Formula & Symmetry & Case & Theory & Longest Ga bond length in the first coordination shell [Å] & Strain along the (001) plane normal [%] \\
\hline
Cu2Ga2STe3 & C2 & (001) in-plane biaxial strain of +2% & HSE06 & 2.651 & -1.729 \\